DFT results

With r²SCAN+rVV10, we obtain for Br7TeZr3 (space group P3m1) a maximum spin moment within an atomic sphere of 0.54 μB. Calculations on CrNi4Ru (space group C2/m) with r2SCAN yield a maximum spin moment within an atomic sphere of 2.41 μB. With r2SCAN, we obtain for Co2PtRh9 (space group P4/mmm) a maximum spin moment within an atomic sphere of 2.27 μB. Experimentally, B2Mn (P6/mmm) has an ordered moment of 2.6 μB (for Mn, 77 K). With r2SCAN, we obtain for AlB2-type B2Mn a maximum spin moment within an atomic sphere of 2.90 μB. Calculations on monoclinic NaO5PV with r²SCAN+U yield a maximum spin moment within an atomic sphere of 0.74 μB and a ΔE (lowest non-altermagnetic order minus lowest altermagnetic order) of -4.0 meV per magnetic atom. With r²SCAN+U, we obtain for BrFeO7Te3 (space group P2_1/c) a maximum spin moment within an atomic sphere of 3.84 μB and a ΔE (lowest non-altermagnetic order minus lowest altermagnetic order) of -15 meV per magnetic atom. Calculations on LaMgY3 (space group C2/m) with r2SCAN yield a maximum spin moment within an atomic sphere of 0.32 μB. Calculations on As2Ba2CuO8 (space group P-1) with r²SCAN+U yield a maximum spin moment within an atomic sphere of 0.69 μB. Calculations on Ca3CoSr (space group P2_1/m) with r2SCAN yield a maximum spin moment within an atomic sphere of 1.78 μB. Calculations on FePRu (space group Pnma) with r2SCAN yield a maximum spin moment within an atomic sphere of 1.71 μB and a ΔE (lowest non-altermagnetic order minus lowest altermagnetic order) of -11 meV per magnetic atom. With r2SCAN, we obtain for Ga2NiRh4Y (space group P4/mmm) a maximum spin moment within an atomic sphere of 1.05 μB. With r2SCAN, we obtain for Ca3IrO6 (space group P2_1/c) a maximum spin moment within an atomic sphere of 1.17 μB and a ΔE (lowest non-altermagnetic order minus lowest altermagnetic order) of -0.3 meV per magnetic atom. Calculations on BaCr2O4 (space group Pmmn) with r²SCAN+U yield a maximum spin moment within an atomic sphere of 2.42 μB, a mean spin-splitting energy over the uppermost 1 eV of the occupied bands of 0.003 eV and an average spin splitting in the lowest 1 eV of unoccupied states of 0.010 eV. With r2SCAN, we obtain for Sc2Zr3Al3 (space group Pm) a maximum spin moment within an atomic sphere of 0.63 μB. With r2SCAN, we obtain for GeMnRh4Zn2 (space group P4/mmm) a maximum spin moment within an atomic sphere of 3.94 μB. Calculations on Ca3Cu2O4Cl2 (space group I4/mmm) with r²SCAN+U yield a maximum spin moment within an atomic sphere of 0.57 μB. Calculations on Ac2MnO6Sn (space group C2/m) with r²SCAN+U yield a maximum spin moment within an atomic sphere of 4.20 μB. With r2SCAN, we obtain for Ca5YMg4 (space group Pmmm) a maximum spin moment within an atomic sphere of 0.57 μB. Calculations on At3Mo (space group P6_3/mcm) with r²SCAN+rVV10 yield a maximum spin moment within an atomic sphere of 2.23 μB and a ΔE (lowest non-altermagnetic order minus lowest altermagnetic order) of -2.1 meV per magnetic atom. Calculations on MnTe2Tl2 (space group Ibam) with r²SCAN+rVV10 yield a maximum spin moment within an atomic sphere of 4.24 μB. With r²SCAN+U, we obtain for CoO7Sr3Ta (space group Fmm2) a maximum spin moment within an atomic sphere of 2.91 μB. Calculations on Ac2LiO6Ru (space group P2_1/c) with r2SCAN yield a maximum spin moment within an atomic sphere of 1.55 μB and a ΔE (lowest non-altermagnetic order minus lowest altermagnetic order) of -2.2 meV per magnetic atom. With r2SCAN, we obtain for Sr2Cu2O5 (space group Ima2) a maximum spin moment within an atomic sphere of 0.34 μB and a ΔE (lowest non-altermagnetic order minus lowest altermagnetic order) of -1.5 meV per magnetic atom. Calculations on Ca3Li4Mn2N6 (space group C2/m) with r2SCAN yield a maximum spin moment within an atomic sphere of 1.50 μB. Calculations on Ca2Na3NpSe6 (space group C2/m) with r²SCAN+rVV10 yield a maximum spin moment within an atomic sphere of 2.63 μB. With r2SCAN, we obtain for CrFeNb (space group Imma) a maximum spin moment within an atomic sphere of 2.34 μB and a ΔE (lowest non-altermagnetic order minus lowest altermagnetic order) of -110 meV per magnetic atom. Calculations on FeNTi3 (space group Cmcm) with r2SCAN yield a maximum spin moment within an atomic sphere of 1.11 μB.